1. tetragonal UDyBa<sub>2</sub>O<sub>6</sub> (space group I4/m): r2SCAN+U sizes of spin moments without 4f moments (with spin-orbit coupling, U) 0.89 μB